Simulation summary

At the PBEsol level, Ni2CoCu5Al8 in Amm2 shows a unit cell volume (Z = 2) of 394.8 Å³.